* Ba₅AlI₄ [I4/m]: r²SCAN rigidity modulus 9 GPa, Young's modulus 24 GPa
* Ta2WB2 [P4/mbm]: r²SCAN rigidity modulus 224 GPa, Young's modulus 539 GPa, Poisson ratio 0.21, density 15.5 g cm⁻³, modulus of hydrostatic compression 306 GPa, universal anisotropy index (5G_V/GR + KV/KR − 6) 0.06
* In2Se [P-3m1]: r2SCAN+rVV10 rigidity modulus 18 GPa, Young's modulus 46 GPa
* CaCo₄(TeO₃)₄Cl₂ [C2/c]: r2SCAN+U+rVV10 rigidity modulus 22.0 GPa, Young's modulus 56.4 GPa, Poisson ratio 0.28, density 4.88 g cm⁻³, modulus of hydrostatic compression 37.8 GPa, universal anisotropy index (5G_V/GR + KV/KR − 6) 1.7
* hexagonal OsB: r²SCAN rigidity modulus 233 GPa, Young's modulus 578 GPa
* Ca₆Mg₅Ga [Immm]: r²SCAN rigidity modulus 17.1 GPa, Young's modulus 42.6 GPa, Poisson ratio 0.25, density 2.00 g cm⁻³, modulus of hydrostatic compression 28.4 GPa, universal anisotropy index (5G_V/GR + KV/KR − 6) 3.0
* Sr3YAl8 [R3m]: r²SCAN rigidity modulus 44.7 GPa, Young's modulus 107 GPa, Poisson ratio 0.20, density 3.49 g cm⁻³, modulus of hydrostatic compression 58.8 GPa, universal anisotropy index (5G_V/GR + KV/KR − 6) 0.01
* NaNbO2 [P63/mmc]: r²SCAN rigidity modulus 112 GPa, Young's modulus 273 GPa, Poisson ratio 0.22, density 5.64 g cm⁻³, modulus of hydrostatic compression 158 GPa, universal anisotropy index (5G_V/GR + KV/KR − 6) 0.40